Calculated properties

According to r2SCAN+U, MnCoTl2O6 in P2_1/c, no. 14 has a calculated density of 9.22 g/cm³ and a ΔE vs. competing phases of 29 meV atom⁻¹.

According to a learned potential, amorphous silicon scandium oxide (Si0.8Sc0.2O1.9) has a mass density (ρ) of 2.392 g/cm³, an atomic number density ρ0 of 67.540 atoms/nm³ and a ⟨CN_cation⟩ of 4.233.

At the r2SCAN+rVV10 level, beta-MgMoO4 in C2/m shows a calculated density of 3.85 g/cm³, a ΔE vs. competing phases of 18 meV atom⁻¹ and a cohesion energy of 5.71 eV atom⁻¹.

According to r2SCAN, In2BiSbSe4 in P2/m has a calculated density of 6.516 g/cm³, an average nearest-neighbor distance of 2.987 Å, a length of lattice vector a of 7.348 Å, a cell parameter along the b axis of 4.237 Å, a cell parameter along the c axis of 7.577 Å and a lattice parameter β (conventional cell) of 108.8 deg.

According to r2SCAN, SnAuNa in Pnma, no. 62 has a calculated density of 8.03 g/cm³, a ΔE vs. competing phases of -36 meV atom⁻¹, a cohesion energy of 2.97 eV atom⁻¹ and a DOS(EF) of 0.23 per eV per atom.

At the r2SCAN level, RuIr7 in P-6m2, no. 187 shows a calculated density of 21.08 g/cm³, an average nearest-neighbor distance of 2.708 Å, a length of lattice vector a of 5.466 Å, a cell parameter along the c axis of 4.404 Å, an average nearest-neighbor distance around Ru (CN = 12) of 2.719 Å and an average nearest-neighbor distance around Ir (CN = 12) of 2.721 Å.

At the r2SCAN level, amorphous Co-Hf (11 at.% Hf, balance Co) (remark: a learned potential made the glass; some cells are partly ordered) shows a mass density (ρ) of 10.0 g/cm³.

At the PBEsol level, Au5LuY2 in Amm2, no. 38 shows a calculated density of 13.14 g/cm³, an average nearest-neighbor distance of 2.889 Å, a length of lattice vector a of 3.691 Å, a cell parameter along the b axis of 12.41 Å, a cell parameter along the c axis of 7.382 Å and an average nearest-neighbor distance around Y (CN = 8) of 3.018 Å.

According to r2SCAN+U, TcTi2Sr3O9 in C2/m, no. 12 has a calculated density of 5.49 g/cm³ and a ΔE vs. competing phases of 3 meV atom⁻¹.

According to r2SCAN, TlScS2 in P63/mmc has a calculated density of 5.61 g/cm³, a ΔE vs. competing phases of -20 meV atom⁻¹ and a cohesion energy of 4.60 eV atom⁻¹.

According to r2SCAN, LuNb3O6 in P63/mcm has a calculated density of 7.29 g/cm³, a ΔE vs. competing phases of -27 meV atom⁻¹ and a cohesion energy of 7.01 eV atom⁻¹.

According to r2SCAN, PdSb2 in Pa-3 has a calculated density of 8.37 g/cm³, a ΔE vs. competing phases of -41 meV atom⁻¹, a cohesion energy of 3.41 eV atom⁻¹ and a DOS(EF) of 0.29 per eV per atom. When it is measured, the density is 8.625 g/cm³ (pyrite, 298 K).

At the r2SCAN+U level, FeNi3La4O12 in P-1, no. 2 shows a calculated density of 7.03 g/cm³.

According to r2SCAN, NbBiK2O6 in Pmc2_1, no. 26 has a calculated density of 5.76 g/cm³, a ΔE vs. competing phases of 35 meV atom⁻¹ and a cohesion energy of 4.75 eV atom⁻¹.

At the r2SCAN+rVV10 level, GdHBrF in R-3m shows a calculated density of 6.32 g/cm³, a ΔE vs. competing phases of 38 meV atom⁻¹ and a cohesion energy of 4.69 eV atom⁻¹.

At the r2SCAN+rVV10 level, amorphous Zr-Ti-Hf-O (cation ratio Zr:Ti:Hf = 67:17:16) (remark: a learned potential made the glass) shows a mass density (ρ) of 5.914 g/cm³, a modulus of elasticity in tension of 141.456 GPa, a ⟨CN_cation⟩ of 6.420, an average bond length of 2.102 Å and a formation energy of -3.611 eV atom⁻¹.

According to r2SCAN+rVV10, K4Hf2O2F10 in Pnnm, no. 58 has a calculated density of 4.74 g/cm³, a ΔE vs. competing phases of 48 meV atom⁻¹ and a cohesion energy of 5.19 eV atom⁻¹.

At the r2SCAN level, RuV in Imma, no. 74 shows a calculated density of 9.450 g/cm³, an average nearest-neighbor distance of 2.541 Å, a length of lattice vector a of 2.961 Å, a cell parameter along the b axis of 4.204 Å, a cell parameter along the c axis of 8.583 Å and a minimum Ru–neighbor distance d_min of 2.571 Å.

According to r2SCAN+rVV10, BiAu3Pt2Pd4 in I4/mmm, no. 139 has a calculated density of 16.38 g/cm³, a cohesion energy of 4.50 eV atom⁻¹ and a DOS(EF) of 0.412 per eV per atom.

According to r2SCAN+rVV10, amorphous hafnium aluminum oxide (Al/(Hf+Al) = 0.37) (remark: a learned potential made the glass) has a mass density (ρ) of 7.64 g/cm³.

At the r2SCAN level, SnBF4 in P2_1/c, no. 14 (remark: elastically unstable) shows a calculated density of 4.28 g/cm³.

According to r2SCAN, amorphous Cu7Zr3 (remark: a learned potential made the glass) has a mass density (ρ) of 7.954 g/cm³ and a formation energy of -0.074 eV atom⁻¹.

At the r2SCAN+rVV10 level, amorphous IGTO (Sn:In:Ga = 52:26:22) (remark: a learned potential made the glass) shows a mass density (ρ) of 6.42 g/cm³.

At the r2SCAN level, AgCaAs in P-62m, no. 189 shows a calculated density of 5.79 g/cm³, a ΔE vs. competing phases of -43 meV atom⁻¹, a cohesion energy of 3.51 eV atom⁻¹ and a DOS(EF) of 0.00 per eV per atom.